Simulation summary

1. Li$_2$Fe(PO$_4$)$_2$ (P$\bar{1}$): r2SCAN+U electron m* at 27° relative to [1$\bar{1}$1] 4.3 mₑ
2. AlSnS$_2$ (P3m1): r2SCAN+rVV10 imaginary part of the dielectric constant due to interband transitions at 0.5 eV 0.00, imaginary part of the dielectric constant due to interband transitions at 0.75 eV 1.3, imaginary part of the dielectric constant due to interband transitions at 1 eV 9.2, imaginary part of the dielectric constant due to interband transitions at 1.25 eV 18, imaginary part of the dielectric constant due to interband transitions at 1.5 eV 12, imaginary part of the dielectric constant due to interband transitions at 2 eV 6.0
3. K2BaCdBiSb (I212121): vdW-DF3-opt1 formation energy from the elements -0.6 eV atom⁻¹
4. Sr-Zn-Bi compound SrZnBi2 (I4/mmm), electron carriers: r2SCAN with spin–orbit coupling (remark: The undoped crystal's own electrons and holes change the coefficient by 10 μV/K or more up to 10²⁰ per cm³ at 300 K, up to 10²¹ at 600 K and up to 10²¹ at 900 K, and the second set's often at heavier doping and lower temperature too. Those values hang on the overlap, and on giving electrons and holes the same relaxation time. r2SCAN can close a real gap. HSE06 gives these bands no gap) maximum power factor divided by relaxation time at 300 K 79 ×10¹⁰ W/(m K² s), maximum power factor divided by relaxation time at 600 K 120 ×10¹⁰ W/(m K² s), maximum power factor divided by relaxation time at 900 K 100 ×10¹⁰ W/(m K² s)
5. CsIrHBr6 (P1): r2SCAN+rVV10 calculated smallest direct gap 0.20 eV
6. praseodymium palladium arsenide PrPd2As2 (I4/mmm): r2SCAN meta-GGA intraband plasma frequency Ω$_p$ 4.5 eV, root mean square electron velocity on the Fermi surface 0.71 ×10⁶ m/s, total DOS at the Fermi level (both spins) 0.30 per eV per atom, Eliashberg coupling constant λ 0.58, λ$_{tr}$ 0.58, energy below which phonons contribute 50% of the transport coupling constant λ$_{tr}$ 7.6 meV
7. Cu$_2$C$_4$N$_2$H$_4$SI$_2$ (P$\bar{1}$): r2SCAN+rVV10 number of electrons in occupied 3d states per Cu atom 9.8, occupied Cu 3d band center relative to the valence band maximum -1.41 eV, number of electrons in occupied 2p states per C atom 2.3, occupied C 2p band center relative to the valence band maximum -6.81 eV, number of electrons in occupied 2p states per N atom 3.1, occupied N 2p band center relative to the valence band maximum -6.80 eV
8. Rb$_3$WO$_3$F$_3$ (R3): HSE06+BSE E$_B$ of the lowest-lying direct exciton 3.289 eV, lowest optically allowed excitonic transition energy 4.325 eV, 589 nm refractive index with excitonic contributions included 1.675
9. (Ta$_2$O$_5$)$_{0.585}$(BaO)$_{0.305}$(Bi$_2$O$_3$)$_{0.11}$ glass: r2SCAN meta-GGA (remark: a learned potential made the glass) low-frequency dielectric constant 18.896
10. Ra$_2$NiPoO$_6$ (R$\bar{3}$m): r2SCAN+U ⟨V$_{Bader}$⟩(Ra) 25.8 Å3, ⟨V$_{Bader}$⟩(Ni) 8.9 Å3, ⟨V$_{Bader}$⟩(Po) 11.4 Å3, ⟨V$_{Bader}$⟩(O) 13.7 Å3
11. Y$_3$AgAu (Cmcm): r2SCAN meta-GGA number of electrons in occupied 4d states per Y atom 2.1, E$_F$-referenced center of mass of the occupied Y 4d partial DOS -1.70 eV, number of electrons in occupied 4d states per Ag atom 9.7, E$_F$-referenced center of mass of the occupied Ag 4d partial DOS -5.29 eV, number of electrons in occupied 5d states per Au atom 9.6, E$_F$-referenced center of mass of the occupied Au 5d partial DOS -4.98 eV
12. SrMnHfN3 (P21/m): r2SCAN meta-GGA T$_{CW}$ -1620 K
13. K$_2$Mn(SO$_4$)$_2$·2H$_2$O (P$\bar{1}$): PBE+D3 (remark: D3 may have made this false) calculated VBM–CBM gap 2.7 eV
14. Li2CuAs (P63/mmc), electrons: HSE06 with spin–orbit coupling absolute Seebeck coefficient S(T = 300 K) at doping level N = 1e+18 cm⁻³ 29 μV/K, absolute Seebeck coefficient S(T = 300 K) at doping level N = 1e+19 cm⁻³ 28 μV/K, absolute Seebeck coefficient S(T = 300 K) at doping level N = 1e+20 cm⁻³ 20 μV/K, absolute Seebeck coefficient S(T = 300 K) at doping level N = 1e+21 cm⁻³ -12 μV/K
15. GaAl4Sb5 (Imm2), interstitial H: r2SCAN+rVV10 with HSE06 band edges ZPL energy for hole capture by the 0 charge state 0.93 eV, Franck–Condon shift for hole capture at charge 0 0.29 eV, mean energy of the phonons coupled to hole capture by a centre of charge 0 150 meV, classical activation energy for non-radiative capture of a hole by the defect with charge 0 0.35 eV, E$_{em}$ (radiative h⁺ capture, initial charge 0) 0.64 eV, emission bandwidth at 300 K for hole capture by a center of charge 0 0.49 eV
16. SrPb2NpO8 (Cmmm): r2SCAN meta-GGA conduction-band effective mass along c 0.43 mₑ, conduction-band effective mass along b 1.1 mₑ, electron effective mass along the a axis 1.8 mₑ